CrRh2Te4 in C2/m | DFT-r2SCAN | elastic tensor component C11: 95.7 GPa | elastic tensor component C12: 39.6 GPa | elastic tensor component C13: 34.9 GPa | elastic tensor component C22: 134 GPa | elastic tensor component C23: 60.2 GPa | elastic tensor component C33: 115 GPa